Calculated properties

1. CaPaTaS6 (P-31c): r2SCAN+rVV10 energy above hull (E_hull) 43 meV/atom, cohesive energy E_c 5.60 eV atom⁻¹, ρ_calc 4.84 g/cm3, E_form (SOC) -1.622 eV atom⁻¹
2. MoNaRb₂OF₅ (No. 42): r2SCAN+U energy above hull (E_hull) 48 meV/atom, ρ_calc 4.20 g/cm3
3. MnCaNaO₄ (No. 63): r2SCAN+U energy above hull (E_hull) 36 meV/atom, ρ_calc 3.18 g/cm3
4. LaBTeO₅ (No. 61): DFT (r2SCAN) energy above hull (E_hull) 0.0 meV/atom, cohesive energy E_c 5.85 eV atom⁻¹, ρ_calc 5.41 g/cm3, E_form (SOC) -2.514 eV atom⁻¹
5. C₂₂H₂₀F₄I₂N₄O₂ (No. 2): r2SCAN+rVV10 energy above hull (E_hull) 310 meV/atom, cohesive energy E_c 4.84 eV atom⁻¹, ρ_calc 2.09 g/cm3, E_form (SOC) -0.249 eV atom⁻¹
6. Ra₂Rb₂O₃ (No. 12): r2SCAN+rVV10 energy above hull (E_hull) 34 meV/atom, cohesive energy E_c 3.87 eV atom⁻¹, ρ_calc 6.03 g/cm3, E_form (SOC) -1.944 eV atom⁻¹
7. Fe₁₀O₉F₁₁ (No. 1): r2SCAN+U energy above hull (E_hull) 23 meV/atom, ρ_calc 4.53 g/cm3
8. K3PmSm2O6 (C2/m): DFT (r2SCAN) (remark: 4f levels left out) energy above hull (E_hull) 0.0 meV/atom, ρ_calc 5.31 g/cm3
9. TiMn₃P₆Te₂O₂₄ (No. 146): r2SCAN+U energy above hull (E_hull) 103 meV/atom, ρ_calc 3.54 g/cm3, E_form (SOC) -2.221 eV atom⁻¹
10. Sn₂Se₃ (No. 62): r2SCAN+rVV10 energy above hull (E_hull) 6 meV/atom, cohesive energy E_c 3.46 eV atom⁻¹, ρ_calc 5.84 g/cm3, E_form (SOC) -0.445 eV atom⁻¹
11. C₁₀H₅ClO₃ (No. 2): r2SCAN+rVV10 energy above hull (E_hull) 308 meV/atom, cohesive energy E_c 5.42 eV atom⁻¹, ρ_calc 1.74 g/cm3
12. Hf₂WO₁₂P₂ (No. 60): DFT (r2SCAN) energy above hull (E_hull) 0.0 meV/atom, cohesive energy E_c 6.55 eV atom⁻¹, ρ_calc 4.99 g/cm3, E_form (SOC) -2.926 eV atom⁻¹